First-principles data

La3Ni2Au (space group P4/mmm) / r2SCAN / volume of the conventional unit cell: 141.6 Å³ / number of atoms in the cell: 6